First-principles data

Crystal & Space group & Functional & Harmonic heat capacity at 298 K by a learned potential [J/(mol K)] \\
\hline
triclinic Pb$_{3}$GeS$_{4}$ & P-1, no. 2 & a learned potential, harmonic, at constant volume, on a structure that the potential relaxed and DFT didn't & 189.6 \\
LiCd2AlS4 & I-4 & a learned potential, harmonic, at constant volume, on a structure that the potential relaxed and DFT didn't & 173.6 \\